TiVH4 [P4/mmm]
functional: r2SCAN meta-GGA
mean Bader basin volume (Ti): 9.6 Å³
mean Bader basin volume (V): 9.9 Å³
mean Bader basin volume (H): 5.4 Å³

Au2SbTe [R-3m]
functional: r2SCAN meta-GGA
mean Bader basin volume (Au): 23.2 Å³
mean Bader basin volume (Sb): 22.2 Å³
mean Bader basin volume (Te): 25.7 Å³

AgGa3 [Pm-3m]
functional: r2SCAN meta-GGA
mean Bader basin volume (Ag): 18.8 Å³
mean Bader basin volume (Ga): 17.3 Å³

Sr2Ru3B5 [C2]
functional: r2SCAN meta-GGA
mean Bader basin volume (Sr): 18.1 Å³
mean Bader basin volume (Ru): 18.5 Å³
mean Bader basin volume (B): 10.6 Å³

La2Rh4AuSn3 [P-4m2]
functional: r2SCAN meta-GGA
mean Bader basin volume (La): 22.3 Å³
mean Bader basin volume (Rh): 21.6 Å³
mean Bader basin volume (Au): 22.3 Å³
mean Bader basin volume (Sn): 20.4 Å³

Ni9Cu2Ga [P4/mmm]
functional: r2SCAN meta-GGA
mean Bader basin volume (Ni): 10.9 Å³
mean Bader basin volume (Cu): 10.5 Å³
mean Bader basin volume (Ga): 10.8 Å³

CuNi2Ti3(PO4)6 [P1]
functional: r2SCAN+U
mean Bader basin volume (Cu): 8.6 Å³
mean Bader basin volume (Ni): 10.3 Å³
mean Bader basin volume (Ti): 6.8 Å³
mean Bader basin volume (P): 2.8 Å³
mean Bader basin volume (O): 14.9 Å³

ordered MgZr1.5Ti0.5C [P3m1]
functional: r2SCAN meta-GGA
mean Bader basin volume (Mg): 16.5 Å³
mean Bader basin volume (Zr): 20.1 Å³
mean Bader basin volume (Ti): 17.9 Å³
mean Bader basin volume (C): 17.2 Å³

YPdAu2 [Pmmn]
functional: r2SCAN meta-GGA
mean Bader basin volume (Y): 13.6 Å³
mean Bader basin volume (Pd): 19.0 Å³
mean Bader basin volume (Au): 21.4 Å³

LaYGa2 [Amm2]
functional: r2SCAN meta-GGA
mean Bader basin volume (La): 25.8 Å³
mean Bader basin volume (Y): 19.3 Å³
mean Bader basin volume (Ga): 29.8 Å³

Sc3Fe4Ge2Si2 [Immm]
functional: r2SCAN meta-GGA
mean Bader basin volume (Sc): 11.0 Å³
mean Bader basin volume (Fe): 13.7 Å³
mean Bader basin volume (Ge): 23.1 Å³
mean Bader basin volume (Si): 17.2 Å³

Ti2Fe12P7 [P-6]
functional: r2SCAN meta-GGA
mean Bader basin volume (Ti): 10.0 Å³
mean Bader basin volume (Fe): 10.1 Å³
mean Bader basin volume (P): 14.1 Å³

Na2Pt3In [R-3m]
functional: r2SCAN meta-GGA
mean Bader basin volume (Na): 8.8 Å³
mean Bader basin volume (Pt): 25.5 Å³
mean Bader basin volume (In): 19.5 Å³

ScPtAl5 [P4/mmm]
functional: r2SCAN meta-GGA
mean Bader basin volume (Sc): 11.6 Å³
mean Bader basin volume (Pt): 38.9 Å³
mean Bader basin volume (Al): 13.9 Å³

Fr2Rb2CuO2 [C2/m]
functional: r2SCAN+rVV10
mean Bader basin volume (Fr): 72.8 Å³
mean Bader basin volume (Rb): 33.3 Å³
mean Bader basin volume (Cu): 24.2 Å³
mean Bader basin volume (O): 17.3 Å³

LaAuGe3 [I4mm]
functional: r2SCAN meta-GGA
mean Bader basin volume (La): 22.9 Å³
mean Bader basin volume (Au): 24.2 Å³
mean Bader basin volume (Ge): 19.8 Å³

Cr2AsO6 [P42/mnm]
functional: r2SCAN+U
mean Bader basin volume (Cr): 7.1 Å³
mean Bader basin volume (As): 5.9 Å³
mean Bader basin volume (O): 10.8 Å³

MnAl2TiO6 [R3]
functional: r2SCAN+U
mean Bader basin volume (Mn): 9.5 Å³
mean Bader basin volume (Al): 3.2 Å³
mean Bader basin volume (Ti): 7.0 Å³
mean Bader basin volume (O): 12.1 Å³

Sr2AuAl4Si3 [P-4m2]
functional: r2SCAN meta-GGA
mean Bader basin volume (Sr): 18.8 Å³
mean Bader basin volume (Au): 31.5 Å³
mean Bader basin volume (Al): 10.4 Å³
mean Bader basin volume (Si): 32.1 Å³

Nb2RuAl3 [P6_3/mmc]
functional: r2SCAN meta-GGA
mean Bader basin volume (Nb): 16.8 Å³
mean Bader basin volume (Ru): 28.7 Å³
mean Bader basin volume (Al): 10.1 Å³

CdSeO3·H2O [Pnma]
functional: r2SCAN+rVV10
mean Bader basin volume (Cd): 14.4 Å³
mean Bader basin volume (H): 1.8 Å³
mean Bader basin volume (Se): 16.0 Å³
mean Bader basin volume (O): 15.1 Å³

PtAuSn2 [Pmmn]
functional: r2SCAN meta-GGA
mean Bader basin volume (Pt): 22.6 Å³
mean Bader basin volume (Au): 25.4 Å³
mean Bader basin volume (Sn): 19.8 Å³

Zr6RhZn5 [Immm]
functional: r2SCAN meta-GGA
mean Bader basin volume (Zr): 16.2 Å³
mean Bader basin volume (Rh): 24.6 Å³
mean Bader basin volume (Zn): 19.5 Å³

Cs4InSbBr12 [P4/mmm]
functional: r2SCAN+rVV10
mean Bader basin volume (Cs): 37.0 Å³
mean Bader basin volume (In): 15.1 Å³
mean Bader basin volume (Sb): 15.2 Å³
mean Bader basin volume (Br): 37.0 Å³

Ca2Zn6Sn3 [P-62m]
functional: r2SCAN meta-GGA
mean Bader basin volume (Ca): 15.4 Å³
mean Bader basin volume (Zn): 18.8 Å³
mean Bader basin volume (Sn): 31.6 Å³

ScZrZn17 [R3m]
functional: r2SCAN meta-GGA
mean Bader basin volume (Sc): 12.8 Å³
mean Bader basin volume (Zr): 16.7 Å³
mean Bader basin volume (Zn): 14.8 Å³

Ta2Pd5Pt5 [C2/m]
functional: r2SCAN meta-GGA
mean Bader basin volume (Ta): 11.9 Å³
mean Bader basin volume (Pd): 14.9 Å³
mean Bader basin volume (Pt): 17.1 Å³

ZnNi3O7 [R-3]
functional: r2SCAN+U
mean Bader basin volume (Zn): 10.4 Å³
mean Bader basin volume (Ni): 6.6 Å³
mean Bader basin volume (O): 11.4 Å³

CH4N5Cl [Cc]
functional: r2SCAN+rVV10
mean Bader basin volume (C): 4.6 Å³
mean Bader basin volume (H): 2.8 Å³
mean Bader basin volume (N): 14.8 Å³
mean Bader basin volume (Cl): 34.5 Å³

LuAlO3 [Cmcm]
functional: r2SCAN meta-GGA
mean Bader basin volume (Lu): 11.8 Å³
mean Bader basin volume (Al): 3.7 Å³
mean Bader basin volume (O): 15.0 Å³

Hf3TiC2Sb2 [P3m1]
functional: r2SCAN meta-GGA
mean Bader basin volume (Hf): 13.3 Å³
mean Bader basin volume (Ti): 9.9 Å³
mean Bader basin volume (C): 14.7 Å³
mean Bader basin volume (Sb): 27.3 Å³

Mn6OF11 [C2]
functional: r2SCAN+U
mean Bader basin volume (Mn): 9.8 Å³
mean Bader basin volume (O): 15.1 Å³
mean Bader basin volume (F): 14.2 Å³